| Compound | Space group | Theory | Result |
|---|---|---|---|
| Al3Zn4AgY2 | P-4m2, no. 115 | r²SCAN | interband ε2 at 3 eV 15; interband ε2 at 5 eV 7.2 |
| filled skutterudite Os4LaSb12 | - | r²SCAN | interband ε2 at 3 eV 23; interband ε2 at 5 eV 13 |
| MnNiAl2 | P4/mmm | r²SCAN | interband ε2 at 0.5 eV 9.4; interband ε2 at 0.75 eV 4.4; interband ε2 at 1 eV 9.8; interband ε2 at 1.25 eV 14; interband ε2 at 1.5 eV 13; interband ε2 at 2 eV 12 |
| RuSc2Ge2 | P4/mbm, no. 127 | r²SCAN | interband ε2 at 0.5 eV 38; interband ε2 at 0.75 eV 17; interband ε2 at 1 eV 17; interband ε2 at 1.25 eV 17; interband ε2 at 1.5 eV 13; interband ε2 at 2 eV 18 |
| BiInCa2N | P4/mmm, no. 123 | r²SCAN | interband ε2 at 3 eV 11; interband ε2 at 5 eV 8.2 |
| Au6Cu | R-3m, no. 166 | r²SCAN | interband ε2 at 3 eV 5.7; interband ε2 at 5 eV 4.5 |
| Ti4C2AsSe | P-6m2, no. 187 | r²SCAN | interband ε2 at 3 eV 12; interband ε2 at 5 eV 13 |
| Mg4YBa3 | P4/mmm, no. 123 | r²SCAN | interband ε2 at 3 eV 7.5; interband ε2 at 5 eV 2.7 |
| InSrSi | P6_3/mmc, no. 194 | r²SCAN | interband ε2 at 0.5 eV 4.5; interband ε2 at 0.75 eV 22; interband ε2 at 1 eV 13; interband ε2 at 1.25 eV 12; interband ε2 at 1.5 eV 9.9; interband ε2 at 2 eV 13 |
| Pd4BaSi2 | P4_2/mnm, no. 136 | r²SCAN | interband ε2 at 3 eV 8.6; interband ε2 at 5 eV 6.0 |
| AuAg2La3 | Cmmm, no. 65 | r²SCAN | interband ε2 at 0.5 eV 47; interband ε2 at 0.75 eV 32; interband ε2 at 1 eV 24; interband ε2 at 1.25 eV 19; interband ε2 at 1.5 eV 15; interband ε2 at 2 eV 14 |
| Rh3VTi4 | I4/mmm, no. 139 | r²SCAN | interband ε2 at 0.5 eV 92; interband ε2 at 0.75 eV 64; interband ε2 at 1 eV 52; interband ε2 at 1.25 eV 49; interband ε2 at 1.5 eV 48; interband ε2 at 2 eV 34 |